First-principles data

Crystal; Space group; Theory; Remark; Result
tetragonal vanadium selenide V₅Se₄; I4/m; DFT (PBEsol); -; "volume of the unit cell (18 atoms) 275.8 Å³; volume per atom 15.32 Å³"
orthorhombic rhenium germanide ReGe₂; Pnma; r2SCAN meta-GGA; -; "unit cell volume 184.7 Å³; number of formula units Z 4; volume per atom 15.39 Å³"
monoclinic magnesium lead tin selenide Mg₂PbSnSe₄; P2/m; r2SCAN meta-GGA; -; "volume of the conventional unit cell 196.7 Å³; number of formula units Z 1; volume per atom 24.58 Å³"
orthorhombic C1 N1 Nb1 Zr1; Pnma; r2SCAN meta-GGA; -; unit cell volume (16 atoms) 186.7 Å³
cubic copper cobalt oxide Cu₂CoO₄; Fd-3m; r²SCAN+U; -; unit cell volume (56 atoms) 562.2 Å³
tetragonal AlPd₂Cu intermetallic; P4/mmm; EAM (force field); doubtful: it relaxed to a cell whose proportions differ from the given one's by over 8%; "unit cell volume 58.32 Å³; number of atoms in the cell 4; volume per atom 14.58 Å³"
orthorhombic beryllium aluminum boride BeAlB₂; Cmcm; r²SCAN+rVV10; -; "unit-cell volume (16 atoms) 132.3 Å³; volume per atom 8.270 Å³"
cubic Pt1 S1 Te1; F-43m; mBEEF; -; unit cell volume (48 atoms) 1201 Å³